According to r²SCAN, Al4Ca3Si2 (P-62m) has an interband ε2 (3 eV) of 19 and an interband ε2 (5 eV) of 4.8.
At the r²SCAN level, La8NiAg2 (C2/m) shows an interband ε2 (3 eV) of 9.7 and an interband ε2 (5 eV) of 4.0.